| Formula | Space group | System | Theory | Remark | Result |
|---|---|---|---|---|---|
| HfZr3O8 | P1 | at 600 K | DFT (r2SCAN) | - | κL,a 4.1 W/(m·K); lattice thermal conductivity along [010] 4.6 W/(m·K); lattice thermal conductivity along [001] 4.1 W/(m·K) |
| vanadyl molybdate | #85 | temp. 600 K | r2SCAN+U+rVV10 | - | κL,a 3.7 W/(m·K); lattice thermal conductivity along [010] 3.7 W/(m·K); lattice thermal conductivity along [001] 1.8 W/(m·K) |
| ilmenite-type TlSbO3 | #148 | temp. 600 K | r2SCAN+rVV10 | - | κL,a 2.4 W/(m·K); lattice thermal conductivity along [010] 2.4 W/(m·K) |
| Y2Bi4S9 | P-3c1 | at 300 K | r2SCAN+rVV10 | - | κL,a 1.5 W/(m·K); lattice thermal conductivity along [010] 1.5 W/(m·K); lattice thermal conductivity along [001] 1.6 W/(m·K) |
| SrInAlTe4 | #125 | temp. 600 K | r2SCAN+rVV10 | - | phonon thermal conductivity 0.89 W/(m·K); isotope-pure lattice thermal conductivity (LTC) 0.90 W/(m·K); lattice contribution to the thermal conductivity with 100 nm grains 0.71 W/(m·K); lattice thermal diffusivity 0.76 mm²/s; volumetric specific heat at constant volume 1.18 MJ/(m³ K); heat-capacity-weighted anharmonic linewidth (% of frequency) 3.6 |
| CuFeAsO6 | #15 | temp. 600 K | r2SCAN+U | - | κL,a 6.6 W/(m·K); lattice thermal conductivity along [010] 6.0 W/(m·K); lattice thermal conductivity along [001] 3.5 W/(m·K) |
| IrO2F | #9 | temp. 300 K | DFT (r2SCAN) | metallic, and in good metals electrons carry most of the heat; the lattice part leaves out scattering by electrons, so may be too high | κL,a 20 W/(m·K); lattice thermal conductivity along [010] 18 W/(m·K); lattice thermal conductivity along [001] 25 W/(m·K) |
| xilingolite (Pb3Bi2S6) | - | temp. 300 K | r2SCAN+rVV10 | - | phonon thermal conductivity 0.91 W/(m·K); isotope-pure lattice thermal conductivity (LTC) 0.91 W/(m·K); lattice contribution to the thermal conductivity with 100 nm grains 0.85 W/(m·K); lattice thermal diffusivity 0.60 mm²/s; volumetric specific heat at constant volume 1.52 MJ/(m³ K); heat-capacity-weighted anharmonic linewidth (% of frequency) 6.8 |